[vdW-DF-C09] Hg2Mg3Se2Te3 (Imm2): volume of the conventional unit cell = 622.4 Å³, number of formula units Z = 2
[r2SCAN] Sc31BaS32 (P4mm): conventional cell volume (64 atoms) = 1158 Å³
[MACE-MPA-0 (machine-learned potential)] In4NiGdGe2 (R-3m): unit cell volume (hexagonal axes) = 552.0 Å³, number of atoms in the cell = 24
[MACE-MPA-0 (machine-learned potential)] Ni3FeLi2O8 (R-3m): unit cell volume (hexagonal axes) = 411.1 Å³, number of atoms in the cell = 42
[SevenNet-l3i5 (machine-learned potential)] CoCu (Pm-3m): volume of the conventional unit cell (Z = 1) = 23.38 Å³
[r²SCAN+rVV10] MoTa5 (P4/mmm): cell volume = 104.5 Å³, number of formula units Z = 1
[PBE] Al2B3N5 (Cm): cell volume V (Z = 2) = 179.1 Å³
[SevenNet-l3i5 (machine-learned potential)] Pd3V (I4/mmm): cell volume V = 237.2 Å³, number of atoms in the cell = 16